TaMoN2 [P-3m1]
functional: PBEsol
unit cell volume: 40.85 Å³
number of atoms in the cell: 4

Pb6S2Se3Te [P2/m]
functional: r2SCAN
unit cell volume (12 atoms): 352.0 Å³

TlBa2O3F [P4/nmm]
functional: r2SCAN
unit cell volume: 257.7 Å³
number of formula units Z: 2

LaIn3 [Pm-3m]
functional: MACE-MPA-0 (machine-learned potential)
unit cell volume (4 atoms): 110.1 Å³

NaAgGa2O4 [P2_1]
functional: r2SCAN
unit cell volume (Z = 2): 213.8 Å³

Ti2CrN [R3m]
functional: MACE-MPA-0 (machine-learned potential)
unit cell volume (hexagonal axes, 12 atoms): 148.4 Å³

Sr6In2N [Fm-3m]
functional: r2SCAN
unit cell volume (Z = 4): 1242 Å³
volume per atom: 34.49 Å³

AgInGeSe4 [I-4]
functional: r²SCAN+rVV10
unit cell volume (14 atoms): 382.3 Å³